Simulation summary

With r2SCAN+rVV10, we obtain for a neutral tellurium vacancy defect (Vac_{Te}) in Ba3Sr6In2As6Te3 (Aem2, orthorhombic) a M_tot(with vacancy) − M_tot(pristine) of 0.94 μB.
Calculations on a neutral calcium vacancy defect (Vac_{Ca}) in Ca2Pt2Si (Fdd2, orthorhombic) with r²SCAN yield a M_tot(with vacancy) − M_tot(pristine) of 0.00 μB.
Calculations on a neutral nitrogen vacancy defect (Vac_{N}) in Al3SiCN3 (P3m1, trigonal) with r²SCAN yield a M_tot(with vacancy) − M_tot(pristine) of 1 μB.
With r²SCAN, we obtain for a neutral O vacancy in CaPtSiO5 (P-1) a M_tot(with vacancy) − M_tot(pristine) of 0.00 μB.
With r²SCAN, we obtain for a neutral Ru vacancy in TaRu7 (P-6m2) a M_tot(with vacancy) − M_tot(pristine) of 0.00 μB.
Calculations on a neutral oxygen vacancy defect (Vac_{O}) in CaIrO3 (Cmcm, orthorhombic) with r²SCAN yield a M_tot(with vacancy) − M_tot(pristine) of 0.43 μB.
With LDA, we obtain for a neutral carbon vacancy defect (Vac_{C}) in HfNb2C2 (R-3m, rhombohedral) a M_tot(with vacancy) − M_tot(pristine) of 0.00 μB.
Calculations on a neutral bismuth vacancy defect (Vac_{Bi}) in CaSn2Bi (Cmcm, orthorhombic) with r2SCAN+rVV10 yield a M_tot(with vacancy) − M_tot(pristine) of 0.00 μB.
With r2SCAN+rVV10, we obtain for a neutral bismuth vacancy defect (Vac_{Bi}) in LiBiS2 (I41/amd, tetragonal) a M_tot(with vacancy) − M_tot(pristine) of 0.00 μB.
With r2SCAN+rVV10, we obtain for a neutral magnesium vacancy defect (Vac_{Mg}) in Mg2HgSe3 (Cc, monoclinic) a M_tot(with vacancy) − M_tot(pristine) of 0.00 μB.
Calculations on a neutral nitrogen vacancy defect (Vac_{N}) in Ti4AlSiN2 (P-6m2, hexagonal) with r²SCAN yield a M_tot(with vacancy) − M_tot(pristine) of 0.00 μB.
Calculations on a neutral zinc vacancy defect (Vac_{Zn}) in Sr5Zn6As8 (C2/m, monoclinic) with r²SCAN yield a M_tot(with vacancy) − M_tot(pristine) of 0.00 μB.
Calculations on a neutral oxygen vacancy defect (Vac_{O}) in matsubaraite (Sr4Ti5Si4O22) (C2/m, monoclinic) with r²SCAN (remark: unsure) yield a M_tot(with vacancy) − M_tot(pristine) of 0.00 μB.
Calculations on a neutral Br vacancy in Ca2LaAgAsBr5 (P-3m1) with r2SCAN+rVV10 yield a M_tot(with vacancy) − M_tot(pristine) of 1 μB.
Calculations on a neutral oxygen vacancy defect (Vac_{O}) in Li2Mn5Si5O16 (P1, triclinic) with r2SCAN+U yield a M_tot(with vacancy) − M_tot(pristine) of 0.00 μB.
With r²SCAN, we obtain for a neutral indium vacancy defect (Vac_{In}) in CdIn2S4 (Fd-3m, cubic) a M_tot(with vacancy) − M_tot(pristine) of 1 μB.